Calculated properties

r²SCAN+rVV10 gives La2CoGaBi in P4/mmm a mean interband ε2 from 800 to 2500 nm of 19.
r²SCAN+rVV10 gives K2MgZr2Se6 in C2/m a field gradient Vzz (K) of -1.79 ×10²¹ V/m², a field gradient's asymmetry (K) of 0.04, a quadrupole coupling size (K) of 2.60 MHz, a highest NQR line (K) of 1.30 MHz, a field gradient Vzz (Mg) of -0.152 ×10²¹ V/m² and a field gradient's asymmetry (Mg) of 0.30.
DFT (r2SCAN) predicts that YCu2Si2 in I4/mmm has a mean phonon frequency (Y) of 148 cm-1, a mean phonon frequency (Cu) of 156 cm-1 and a mean phonon frequency (Si) of 316 cm-1.
r²SCAN with HSE06 band edges predicts that Sc vacancy in SrCuScS3 in Cmcm (in the growth that favours it most) has a formation energy with Fermi level at valence band top (charge -3) of 3.81 eV.